First-principles data

| compound | symmetry | system | theory | remark | result |
|---|---|---|---|---|---|
| NH4Ge3O4(BO4) | P-1 | - | r²SCAN | - | pressure derivative of the band gap 51.9 meV/GPa; theoretical dE_g/d ln V -2.42 eV; theoretical logarithmic volume derivative of the minimum direct bandgap -2.23 eV; B 46.7 GPa |
| KInZrCl6 | P-31c | - | HSE | - | theoretical minimum direct energy gap 3.26 eV; theoretical Eg^SOC 3.07 eV |
| Sr2Pd6AsTe | Pmmn | - | r²SCAN | - | size of the As NMR quadrupolar coupling CQ 22.5 MHz; highest nuclear quadrupole resonance frequency of arsenic 12.7 MHz; Te-site Vzz 11.8 ×10²¹ V/m²; EFG asymmetry (Te) 0.93 |
| LaMgPd | P-62m | - | r²SCAN | - | superconducting energy gap 0.20 meV; relative width of the superconducting gap distribution 23 %; London penetration depth λL 81 nm; coherence length 230 nm; phonon-enhanced Sommerfeld coefficient 8.3 mJ/(K² mol of formula units); electronic density of states N(EF) for both spin directions 0.75 per eV per atom |
| Ti2SnO6 | P-31m | N on O's site | r2SCAN with HSE06 band edges | - | zero-phonon transition energy for hole capture by the q = -1 defect 1.89 eV; lattice relaxation energy for hole capture by the -1 charge state 1.01 eV; average phonon energy for hole capture in charge state -1 61 meV; Huang–Rhys factor (lower bound) for hole capture in the -1 charge state 16.5; classical barrier ΔEb for non-radiative hole capture in the -1 charge state 0.19 eV; PL peak position for radiative hole capture by the -1 charge state 0.88 eV |
| KPt4Ge4 | I422 | - | r²SCAN | - | ΔHf -0.51 eV per atom |
| Ta6VMo | I4/mmm | - | r²SCAN | - | PDOS(EF) of tantalum 5d orbitals per eV per atom of Ta 0.80; PDOS(EF) of vanadium 3d orbitals per eV per atom of V 0.93; PDOS(EF) of molybdenum 4d orbitals per eV per atom of Mo 0.54 |
| Ba2HoRuO6 | Fm-3m | neutral O vacancy, O-rich | r²SCAN | - | formation energy before relaxation 4.76 eV |
| La2BC2 | C2/m | - | r²SCAN | - | volume 17.3 Å3/atom |
| Sr2AgAu | P21/m | - | r²SCAN | - | elastic constant C46 0.7 GPa |
| Sr2ZnSbP | P21/m | - | r2SCAN+rVV10 | - | Zn 3d orbital occupancy per atom 10; occupied Zn 3d band center relative to the valence band maximum -7.45 eV; Sb 5s orbital occupancy per atom 1.8; occupied Sb 5s band center relative to the valence band maximum -9.13 eV; Sb 5p orbital occupancy per atom 4.8; occupied Sb 5p band center relative to the valence band maximum -2.06 eV |
| NaTlSe2 | R3m | - | GGA-PBEsol | - | ΔHf -0.49 eV per atom |
| Mn2ZrF8·6H2O | C2/c | - | r2SCAN+U+rVV10 | - | sliding barrier ΔE_slide 35.94 meV/Å²; interlayer slip barrier (harder-to-shear interface if there are two) 35.94 meV/Å² |
| HgS2O7 | P21/c | - | r²SCAN | - | elastic constant C11 35.5 GPa; elastic constant C12 17.5 GPa; elastic constant C13 14.5 GPa; elastic constant C22 40.3 GPa; elastic constant C23 13.5 GPa; elastic constant C33 33.1 GPa |
| NZP-type BaTi4(PO4)6 | - | electron carriers | r2SCAN+SOC | The electrons are so heavy that they may hop rather than move in bands, which the calculation assumes | Seebeck coefficient S at T = 600 K and doping concentration 1e+18 cm⁻³ -842 μV/K; Seebeck coefficient S at T = 600 K and doping concentration 1e+19 cm⁻³ -643 μV/K; Seebeck coefficient S at T = 600 K and doping concentration 1e+20 cm⁻³ -445 μV/K; Seebeck coefficient S at T = 600 K and doping concentration 1e+21 cm⁻³ -248 μV/K |
| Ba2ZrTiO6 | Fm-3m | Ti-on-Zr antisite | HSE | - | ε(2+/0) − Ev 1.01 eV; Ec − ε(2+/0) 2.86 eV; acceptor ionization energy (0/1-) 3.67 eV; Ec − ε(0/1-) 0.20 eV |